Calculated properties

Within PBEsol, Sc₄C₂As in Cmcm, #63 (wavelength: 633, thickness: 10) is found to have an average C_abs/V of a small sphere in water (λ = 400–700 nm) of 12.8 μm² per μm³, an average C_abs/V of a small sphere in water (λ = 700–1350 nm) of 4.6 μm² per μm³ and a mean interband contribution to Im ε between 800 and 2500 nm of 13.2. Within PBEsol, MgTi₄O₈ (magnesium titanium oxide) in F-43m, #216 (wavelength: 633, thickness: 10) is found to have an average C_abs/V of a small sphere in water (λ = 400–700 nm) of 1.3 μm² per μm³, an average C_abs/V of a small sphere in water (λ = 700–1350 nm) of 19.5 μm² per μm³ and a mean interband contribution to Im ε between 800 and 2500 nm of 4.65. Within r2SCAN, Ti5Te4 in I4/m is found to have an average C_abs/V of a small sphere in water (λ = 400–700 nm) of 19.1 μm² per μm³.